Simulation summary

crystal  space group  theory  result
tetragonal H4GaNF4  I4/mcm  PET-MAD-S 1.6+D3(BJ) (machine-learned potential)  unit cell volume 345.6 Å³; number of formula units Z 4
monoclinic AlMoO3(PO4)  P21/c  r2SCAN+rVV10  unit-cell volume (Z = 4) 521.6 Å³; volume per atom 13.04 Å³
HfZr2Ru4Ge2Si2  Immm  r2SCAN  unit cell volume (Z = 2) 350.5 Å³
cubic ordered Ni2Si0.5Ge0.5O4  F-43m  PET-OMat-S (machine-learned potential)  conventional cell volume (56 atoms) 555.0 Å³; volume per atom 9.911 Å³